ordered CdTe$_{0.5}$Se$_{0.5}$ (space group P$\bar{4}$m2, no. 115); r²SCAN+rVV10 and r²SCAN (remark: signs depend on the cell's orientation); piezoelectric stress coefficient (e15): 0.14 C/m²; piezoelectric stress coefficient (e31): 0.14 C/m²
barium silver zirconium sulfide (BaAg$_2$ZrS$_4$) (space group I222, no. 23); r²SCAN+rVV10 and r²SCAN (remark: signs depend on the cell's orientation); piezoelectric stress coefficient (e14): -0.14 C/m²; piezoelectric stress coefficient (e25): -0.21 C/m²; piezoelectric stress coefficient (e36): -0.15 C/m²
Cu2CdSiSe4 (space group Pmn21); r2SCAN (remark: signs depend on the cell's orientation); piezoelectric stress coefficient (e15): 0.09 C/m²; piezoelectric stress coefficient (e24): 0.06 C/m²; piezoelectric stress coefficient (e31): 0.12 C/m²; piezoelectric stress coefficient (e32): 0.14 C/m²; piezoelectric stress coefficient (e33): -0.21 C/m²
hafnium titanium palladium antimonide (HfTi$_2$Pd$_4$Sb$_4$) (space group I$\bar{4}$2m, no. 121); r2SCAN (remark: signs depend on the cell's orientation); piezoelectric stress coefficient (e14): -0.09 C/m²; piezoelectric stress coefficient (e36): -0.05 C/m²
KCoPO$_4$·H$_2$O (space group Pc, no. 7); r²SCAN+U and HSE06 (remark: signs depend on the cell's orientation); piezoelectric stress coefficient (e11): -0.35 C/m²; piezoelectric stress coefficient (e12): -0.11 C/m²; piezoelectric stress coefficient (e13): -0.31 C/m²; piezoelectric stress coefficient (e15): -0.13 C/m²; piezoelectric stress coefficient (e24): -0.04 C/m²; piezoelectric stress coefficient (e26): 0.15 C/m²
ScAs$_3$O$_9$ (space group Cc, no. 9); r2SCAN (remark: signs depend on the cell's orientation); piezoelectric stress coefficient (e11): 0.06 C/m²; piezoelectric stress coefficient (e12): 0.18 C/m²; piezoelectric stress coefficient (e13): 0.08 C/m²; piezoelectric stress coefficient (e15): 0.00 C/m²; piezoelectric stress coefficient (e24): -0.19 C/m²; piezoelectric stress coefficient (e26): -0.02 C/m²
ordered HfSe$_{1.5}$S$_{1.5}$ (space group Pm, no. 6); r²SCAN+rVV10 and r²SCAN (remark: signs depend on the cell's orientation); piezoelectric stress coefficient (e11): 0.23 C/m²; piezoelectric stress coefficient (e12): 0.03 C/m²; piezoelectric stress coefficient (e13): 0.00 C/m²; piezoelectric stress coefficient (e15): 0.01 C/m²; piezoelectric stress coefficient (e24): 0.05 C/m²; piezoelectric stress coefficient (e26): 0.01 C/m²
MnIn2GaO6 (space group P1); r²SCAN+U and HSE06 (remark: signs depend on the cell's orientation); piezoelectric stress coefficient (e11): -0.33 C/m²; piezoelectric stress coefficient (e12): 0.15 C/m²; piezoelectric stress coefficient (e13): -0.24 C/m²; piezoelectric stress coefficient (e14): 0.07 C/m²; piezoelectric stress coefficient (e15): -0.26 C/m²; piezoelectric stress coefficient (e16): -0.11 C/m²
Cd4TeSe3 (space group Pmm2); r²SCAN+rVV10 and r²SCAN (remark: signs depend on the cell's orientation); piezoelectric stress coefficient (e15): 0.18 C/m²; piezoelectric stress coefficient (e24): -0.18 C/m²; piezoelectric stress coefficient (e31): 0.17 C/m²; piezoelectric stress coefficient (e32): -0.18 C/m²; piezoelectric stress coefficient (e33): -0.01 C/m²
TlCd(NO2)3 (space group R3); r2SCAN (remark: signs depend on the cell's orientation); piezoelectric stress coefficient (e11): -0.14 C/m²; piezoelectric stress coefficient (e14): -0.02 C/m²; piezoelectric stress coefficient (e15): -0.05 C/m²; piezoelectric stress coefficient (e22): -0.01 C/m²; piezoelectric stress coefficient (e31): -0.17 C/m²; piezoelectric stress coefficient (e33): -0.18 C/m²
YFeSbO$_6$ (space group P312, no. 149); r²SCAN+U and PBEsol+U (remark: signs depend on the cell's orientation); piezoelectric stress coefficient (e14): -0.03 C/m²; piezoelectric stress coefficient (e22): -0.42 C/m²
lithium tin selenide (Li$_2$SnSe$_3$) (space group Cc, no. 9); r²SCAN+rVV10 and r²SCAN (remark: signs depend on the cell's orientation); piezoelectric stress coefficient (e31): -0.11 C/m²; piezoelectric stress coefficient (e32): -0.09 C/m²; piezoelectric stress coefficient (e33): 0.20 C/m²; piezoelectric stress coefficient (e35): -0.01 C/m²